Within r2SCAN, NaReN2 (space group R3m) is found to have a net moment per formula unit of 0.00 μB.

BaLaFeTiO6 (space group Pma2) was studied in HSE06, where its total spin moment per formula unit equals 0.00 μB.